{"formula": "orthorhombic Rb2ZnH4", "sg": "Pnma", "case": "interstitial Li atom", "xc": "r²SCAN with HSE06 band edges", "transition level above valence band (+1/0) [eV]": 4.17, "transition level below conduction band (+1/0) [eV]": 1.02}
{"formula": "orthorhombic WAlO4", "sg": "Cmmm", "case": "(001) plane strained biaxially by +1%", "xc": "GGA-PBEsol", "lowest optical phonon at the zone centre (negative if imaginary) [cm⁻¹]": 161.8}
{"formula": "hexagonal ordered Ba0.5Ca0.5Pd2In", "sg": "P-6m2", "xc": "r²SCAN", "formation energy [eV/atom]": -0.70}
{"formula": "monoclinic Ta3VIr4", "sg": "P2/m", "xc": "r²SCAN", "states at Fermi level with spin-orbit coupling [per eV per atom]": 0.63, "cohesive energy with spin-orbit coupling [eV/atom]": 7.21}
{"formula": "tetragonal ordered Mg0.5Zn0.5O", "sg": "P4/nmm", "case": "+3% [100] uniaxial strain", "xc": "GGA-PBEsol", "volume [Å³/atom]": 9.7}
{"formula": "tetragonal MgTaAu2", "sg": "P4/mmm", "xc": "HSE06", "density of states within about 0.4 eV of the Fermi level [states/eV per atom]": 0.440}
{"formula": "tetragonal Sr5Pt2In", "sg": "I4/mcm", "xc": "r²SCAN", "interband ε2 (3 eV)": 5.6, "interband ε2 (5 eV)": 3.8}
{"formula": "orthorhombic V2Ag3Au5", "sg": "Amm2", "xc": "GGA-PBEsol", "remark": "doubtful: the cell and its end members may not have kept one structure", "energy of mixing from VAu4 and VAg4 in the I4/mmm structure [meV/atom]": -14.32}
{"formula": "rhombohedral Y2Ni6SiB", "sg": "R-3m", "xc": "r²SCAN", "interband ε2 (3 eV)": 9.7, "interband ε2 (5 eV)": 7.4}
{"formula": "orthorhombic ErMnO3", "sg": "Pnma", "xc": "r²SCAN+U shifted to the HSE06 gap", "remark": "4f levels left out", "calculated onset above band gap [eV]": 0.77, "onset of direct absorption at 10 per μm [eV]": 2.96, "direct absorption at 589 nm [per μm]": 0.021, "efficiency of an ideal solar cell 0.5 μm thick by direct absorption [%]": 6.4}
{"formula": "Cs3LuSb2O6", "sg": "P-3m1", "xc": "r²SCAN", "electron effective mass [m_e]": 1.40}
{"formula": "orthorhombic LiEuBi", "sg": "Pnma", "xc": "HSE06", "calculated least direct gap [eV]": 0.32}
{"formula": "alpha-ThP2O7", "case": "holes", "xc": "r²SCAN with spin–orbit coupling", "remark": "The holes are so heavy that they may hop rather than move in bands, which the calculation assumes", "Seebeck coefficient at 900 K (doping 1e+18 per cm³) [μV/K]": 861, "Seebeck coefficient at 900 K (doping 1e+19 per cm³) [μV/K]": 662, "Seebeck coefficient at 900 K (doping 1e+20 per cm³) [μV/K]": 464, "Seebeck coefficient at 900 K (doping 1e+21 per cm³) [μV/K]": 265}
{"formula": "monoclinic Ba3Fe2Ge4O14", "sg": "C2", "xc": "r²SCAN+U", "calculated band gap [eV]": 2.68}
{"formula": "Au3Zn", "sg": "R-3m", "case": "Pt substituting for Au (next to 9 Au and 3 Zn), 16.7% Pt", "xc": "r²SCAN", "density of states within about 0.4 eV of the Fermi level [states/eV per atom]": 0.314}
{"formula": "orthorhombic HfTi2As", "sg": "Cmcm", "xc": "r²SCAN", "electrons per atom (filled shells, Hf 5d)": 3.2, "band centre from the Fermi level (filled shells, Hf 5d) [eV]": -1.74, "electrons per atom (filled shells, Ti 3d)": 2.9, "band centre from the Fermi level (filled shells, Ti 3d) [eV]": -1.38, "electrons per atom (filled shells, As 4s)": 1.5, "band centre from the Fermi level (filled shells, As 4s) [eV]": -12.13}